Computed values

When La3AgSiS7 (P63) (at 600 K) is calculated with DFT (r2SCAN), the frequency below which heat is carried (50%) is 45 cm-1 and the frequency below which heat is carried (90%) is 94 cm-1.
When Na4Ga3Ge3O12Cl (P-43n, no. 218) (evaluated at temperature T = 300 K) is calculated with DFT (r2SCAN), the frequency below which heat is carried (50%) is 37 cm-1 and the frequency below which heat is carried (90%) is 91 cm-1.
When CaCuF4 (I4/mcm, no. 140) (evaluated at temperature T = 300 K) is calculated with DFT (r2SCAN), the frequency below which heat is carried (50%) is 60 cm-1 and the frequency below which heat is carried (90%) is 218 cm-1.
We ran DFT (r2SCAN) on LaHfNbO6 (P-31c) (at 600 K) and found that its frequency below which heat is carried (50%) is 51 cm-1 and its frequency below which heat is carried (90%) is 198 cm-1.
We ran r²SCAN+rVV10 on WMo3Te2Se6 (P3m1) (at 300 K) and found that its frequency below which heat is carried (50%) is 64 cm-1 and its frequency below which heat is carried (90%) is 115 cm-1.
We ran r²SCAN+rVV10 on La3MnAlSe7 (P6_3, no. 173) (evaluated at temperature T = 600 K) and found that its frequency below which heat is carried (50%) is 29 cm-1 and its frequency below which heat is carried (90%) is 79 cm-1.
When CuZnGaSe3 (Cm, no. 8) (evaluated at temperature T = 600 K) is calculated with DFT (r2SCAN), the frequency below which heat is carried (50%) is 34 cm-1 and the frequency below which heat is carried (90%) is 82 cm-1.
We ran DFT (r2SCAN) on InAl2P3 (Cc, no. 9) (evaluated at temperature T = 600 K) and found that its frequency below which heat is carried (50%) is 46 cm-1 and its frequency below which heat is carried (90%) is 159 cm-1.